First-principles data

In(101) on YF3(001) (β-YF3 structure) was studied in r²SCAN+rVV10 with HSE06 band edges, where its E_c − E_F at the interface equals 3.92 eV.
orthorhombic Hf₃AlN(001) on a trigonal CaMg₂Sb₂(0001) substrate was studied in r²SCAN+rVV10 with HSE06 band edges (remark: this method failed a lab check: a barrier's change between two metals on one substrate), where its E_c − E_F at the interface equals 0.420 eV and its E_F − E_v at the interface equals 0.755 eV.
tetragonal W₅Si₃(110) on a tetragonal AgInSe₂(110) substrate was studied in r²SCAN+rVV10 with HSE06 band edges (remark: this method failed a lab check: a barrier's change between two metals on one substrate), where its E_c − E_F at the interface equals -0.37 eV and its E_F − E_v at the interface equals 1.25 eV.
Fm-3m YH2(111) on Pnma GeS(100) was studied in r²SCAN+rVV10 with HSE06 band edges (remark: this method failed a lab check: a barrier's change between two metals on one substrate), where its E_c − E_F at the interface equals 0.133 eV and its E_F − E_v at the interface equals 1.56 eV.
Within r²SCAN+rVV10 with HSE06 band edges, cubic HfIr₃(100) on an orthorhombic Sr₃Sn₂O₇(100) substrate (remark: this method failed a lab check: a barrier's change between two metals on one substrate) is found to have an E_c − E_F at the interface of 0.0434 eV and an E_F − E_v at the interface of 4.09 eV.
orthorhombic PtSi(011) on a monoclinic Ta₂O₅(100) substrate was studied in r²SCAN+rVV10 with HSE06 band edges (remark: this method failed a lab check: a barrier's change between two metals on one substrate), where its E_c − E_F at the interface equals 0.37 eV and its E_F − E_v at the interface equals 4.32 eV.
Within r²SCAN+rVV10 with HSE06 band edges, I41/amd Sn(101) on R-3m RbLuO2(0001) (remark: this method failed a lab check: a barrier's change between two metals on one substrate) is found to have an E_c − E_F at the interface of 4.42 eV and an E_F − E_v at the interface of 0.754 eV.
NbS on a β-Ga₂O₃(010) substrate was studied in r²SCAN with HSE06 band edges (remark: this method failed its lab check), where its E_c − E_F at the interface equals 0.42 eV and its E_F − E_v at the interface equals 3.76 eV.
Within r²SCAN with hybrid band edges, a-LuYO₃/4H-SiC (remark: a learned potential made the glass; this method failed a lab check: barrier for electrons) is found to have a CBO (barrier for electrons) of -0.113 eV.
hexagonal MgB₂(101̄1) on a cubic LiZnN(110) substrate was studied in r²SCAN+rVV10 with HSE06 band edges (remark: this method failed a lab check: a barrier's change between two metals on one substrate), where its E_c − E_F at the interface equals 0.12 eV and its E_F − E_v at the interface equals 1.78 eV.
PtAl₂ on a 4H-SiC(0001̄) substrate was studied in r²SCAN with HSE06 band edges (remark: this method failed its lab check), where its E_c − E_F at the interface equals 1.29 eV and its E_F − E_v at the interface equals 1.85 eV.
B in place of Ge or Si at the interface of NiSi0.5Ge0.5(010) on Si0.5Ge0.5(001) (1.62×10¹⁴ per cm²) was studied in r2SCAN (remark: the Fermi level reaches a band edge; an idealized interface; this method failed its lab check), where its barrier height for electrons (Φ_B,n) equals 0.60 eV and its Schottky barrier height for holes equals 0.00 eV.
Er5Si3 on Si(111), with segregated Ge was studied in r²SCAN with HSE06 band edges (remark: this method failed its lab check; 4f levels left out), where its E_c − E_F at the interface equals 0.32 eV and its E_F − E_v at the interface equals 0.80 eV.
hexagonal SrPd₅(112̄1) on a rhombohedral MgPdF₆(011̄2) substrate was studied in r²SCAN+rVV10 with HSE06 band edges (remark: this method failed a lab check: a barrier's change between two metals on one substrate), where its E_c − E_F at the interface equals 0.62 eV and its E_F − E_v at the interface equals 3.62 eV.
ZrSi on a Si(001) substrate, with Ge segregated at the interface was studied in r²SCAN with HSE06 band edges (remark: this method failed its lab check), where its E_c − E_F at the interface equals 0.44 eV and its E_F − E_v at the interface equals 0.68 eV.
In experiments on Ag on NaCl, the Schottky barrier for electrons is 4.3 eV (single crystal, evaporated Ag on cleaved face, from threshold wavelength only, internal photoemission). Ag(111) on NaCl(001) (rock salt structure) was studied in r²SCAN+rVV10 with HSE06 band edges, where its E_c − E_F at the interface equals 2.85 eV.
Within r²SCAN with HSE06 band edges, Nb3Au2 on Ge(110) (remark: this method failed its lab check) is found to have an E_c − E_F at the interface of 0.54 eV and an E_F − E_v at the interface of 0.11 eV.
Within r²SCAN with HSE06 band edges, Ti₅Si₃ on an AlN(101̄0) substrate (remark: this method failed its lab check) is found to have an E_c − E_F at the interface of 1.97 eV and an E_F − E_v at the interface of 3.64 eV.
C49-TiSi2 on Si(110), with segregated O was studied in r²SCAN with HSE06 band edges (remark: this method failed its lab check), where its E_c − E_F at the interface equals 0.39 eV and its E_F − E_v at the interface equals 0.73 eV.
Within r²SCAN+rVV10 with HSE06 band edges, tetragonal RuO₂(100) on a cubic SiGe(110) substrate (remark: this method failed a lab check: a barrier's change between two metals on one substrate) is found to have an E_c − E_F at the interface of 0.88 eV and an E_F − E_v at the interface of 0.12 eV.
a-Si₀.₉P₀.₁O₁.₇₆N₀.₂/GaN was studied in r²SCAN with hybrid band edges (remark: a learned potential made the glass; this method failed a lab check: barrier for electrons), where its CBO (barrier for electrons) equals 3.658 eV.
Within r²SCAN+rVV10 with HSE06 band edges, Tl(0001) on ZrO2(−111) (baddeleyite structure) is found to have an E_c − E_F at the interface of 1.07 eV.
cubic Pt(111) on a rhombohedral La₄Ti₃O₁₂(0001) substrate was studied in r²SCAN+rVV10 with HSE06 band edges (remark: this method failed a lab check: a barrier's change between two metals on one substrate), where its E_c − E_F at the interface equals 1.36 eV and its E_F − E_v at the interface equals 3.14 eV.
Within r²SCAN+rVV10 with HSE06 band edges, the Ag(110)–ML ZrNCl interface (remark: this method failed a lab check: a barrier's change between two contacts, against spectra) is found to have an E_c − E_F at the interface of 0.096 eV and an E_F − E_v at the interface of 2.785 eV.
P4/nmm ZrSiS(001) on R3m GeTe(11-20) was studied in r²SCAN+rVV10 with HSE06 band edges (remark: this method failed a lab check: a barrier's change between two metals on one substrate), where its E_c − E_F at the interface equals 0.659 eV.
Cmcm LaRh(010) on P-3m1 La2O3(0001) was studied in r²SCAN+rVV10 with HSE06 band edges (remark: this method failed a lab check: a barrier's change between two metals on one substrate), where its E_c − E_F at the interface equals 1.45 eV and its E_F − E_v at the interface equals 3.82 eV.
Within r²SCAN+rVV10 with HSE06 band edges, hexagonal Tc(101̄0) on a cubic BP(110) substrate (remark: this method failed a lab check: a barrier's change between two metals on one substrate) is found to have an E_c − E_F at the interface of 1.28 eV and an E_F − E_v at the interface of 0.67 eV.
Fm-3m Cu(111) on P21/c BaO2H2(001) was studied in r²SCAN+rVV10 with HSE06 band edges (remark: this method failed a lab check: a barrier's change between two metals on one substrate), where its E_c − E_F at the interface equals 3.11 eV and its E_F − E_v at the interface equals 3.37 eV.
Within r²SCAN+rVV10 with HSE06 band edges, P63/mmc Ti2GaN(0001) on Fm-3m CaS(100) (remark: this method failed a lab check: a barrier's change between two metals on one substrate) is found to have an E_c − E_F at the interface of 0.116 eV and an E_F − E_v at the interface of 3.28 eV.
P42/mnm Ti2N(111) on P-3m1 SrMg2Sb2(10-11) was studied in r²SCAN+rVV10 with HSE06 band edges (remark: this method failed a lab check: a barrier's change between two metals on one substrate), where its E_c − E_F at the interface equals 0.28 eV and its E_F − E_v at the interface equals 1.02 eV.
Ni₃Ge on a H-terminated diamond(110) substrate was studied in r²SCAN with HSE06 band edges (remark: this method failed its lab check), where its E_c − E_F at the interface equals 4.88 eV and its E_F − E_v at the interface equals 0.41 eV.
Within r²SCAN+rVV10 with HSE06 band edges, cubic Au(111) on a tetragonal ZnP₂(001) substrate (remark: this method failed a lab check: a barrier's change between two metals on one substrate) is found to have an E_c − E_F at the interface of 1.19 eV and an E_F − E_v at the interface of 0.935 eV.